First-principles data

ZrTiCl₈ [#3], 1/1 superlattice by PBE+D3(BJ) (remark: doubtful) -> electron effective mass 5.57 m_0
NbRhIr₂ [#123] by DFT-r2SCAN -> V/N 14.7 Å³ per atom
hcp Zn [P63/mmc], at 8 GPa by DFT-r2SCAN -> lowest optical phonon frequency at Γ (imaginary shown as negative) 87.29 1/cm
ZnSb2 [I41/amd] by r2SCAN+rVV10 -> ΔEf -0.04 eV per atom
Ta2MoN3 [P-6m2] by DFT-PBEsol -> lowest optical phonon frequency at Γ (imaginary shown as negative) 121.2 1/cm
NaCuF4 [Cmc21] by DFT-r2SCAN -> max. atomic moment 1.12 Bohr magnetons, μ0M 0.00 T, FM stabilisation energy against the most favourable competing order -230 meV per magnetic atom
lithium calcium germanate [#121], +4.5% equibiaxial strain in (001) by DFT-PBE -> computed minimum direct energy gap 3.975 eV
YScS₂ [#166] by DFT-r2SCAN -> magnetization M 0.00 μB per atom
LaIn3O6 [R3] by a calculation of effective masses (r2SCAN on HSE06's structure, without spin-orbit coupling) -> smallest principal effective mass of holes 2.46 m_0, effective hole mass mh* along the direction of largest mass 11.98 m_0, energy separation to the next band at the valence band maximum 0.25 eV, minimum CB to CB+1 separation ΔE_min around the CBM 3.01 eV, minimum splitting between the top two valence bands near the VBM 0.09 eV
tin difluoride [#225] by DFT-PBE -> ΔEf -2.19 eV per atom; vs lab value: SnF2 (monoclinic, C2/c): formation enthalpy = -649 kJ/mol
GeF₃ [#4] by DFT-r2SCAN -> V/N 14.5 Å³ per atom
Na₂AgBiO₄ [#11] by DFT-r2SCAN -> magnetization M 0.00 μB per atom
CdZn₃S₄ [#156], P dopant on a S site (site 3 of 4), sublattice concentration 1/16 by DFT-PBE -> lattice constant a 3.910 Å, unit-cell parameter c 13.03 Å, ⟨d⟩ from the doped site to its 4 NNs 2.451 Å, lattice volume change on a per-atom basis -0.045 %
SnBiSbTe₄ [#160], freestanding sheet, number of layers: 2 by rev-vdW-DF2 -> electron effective mass 0.10 m_0
CsHgBrCl2 [P3221] by DFT-HSE06 -> computed Eg 2.44 eV
cesium hexachlorobismuthate(III) [#225] by DD-RSH-CAM with spin-orbit coupling -> computed lowest direct band-to-band transition energy minus band gap in DD-RSH-CAM 0.00 eV
GdMg₃ [#225] by DFT-r2SCAN -> max. atomic moment 7.43 Bohr magnetons, μ0M 0.00 T, absolute value of the spin polarization at EF 0.0 %, FM stabilisation energy against the most favourable competing order -91 meV per magnetic atom
dolomite-type MgSn(BO₃)₂ by r2SCAN+rVV10 -> crystallographic density Dx 4.56 g cm⁻³, energy relative to the most stable decomposition products -30 meV per atom, cohesive energy (E_coh) 6.07 eV per atom
HfZrN2 [P4/mmm] by DFT-r2SCAN (remark: without LO-TO splitting) -> highest optical phonon frequency at Γ 509 1/cm
layered LiCoO2 [R-3m] by DFT-PBEsol -> lattice constant a 2.815 Å, unit-cell parameter c 13.80 Å, crystallographic density Dx 5.148 g cm⁻³, average nearest-neighbor distance ⟨dNN⟩ 1.951 Å; vs lab value: a = 2.813, c = 14.042 Å (powder, hydrothermal, 200 C, 150 nm platelets, XRD), density = 5.05 g/cm³ (layered rhombohedral)
ferroelectric sodium nitrite, -0.5% equibiaxial strain in (010) by GLLB-SC -> electron effective mass 4.02 m_0
chalcopyrite-type LiPN₂, [100] axis strained uniaxially by +2% by AM05 (remark: doubtful) -> direction-averaged hole mass mh (harmonic mean) 1.159 m_0
AlB2-type yttrium diboride [#191], +1.5% equibiaxial strain in (101̄0) by PET-MAD-S 1.6 (machine-learned potential) (remark: without LO-TO splitting) -> highest optical phonon frequency at Γ 600 1/cm
CsAgCl₃ [#139] by r2SCAN+rVV10 -> crystallographic density Dx 4.29 g cm⁻³, energy relative to the most stable decomposition products -41 meV per atom, cohesive energy (E_coh) 2.99 eV per atom, electronic density of states at the Fermi level N(EF) 0.18 per eV per atom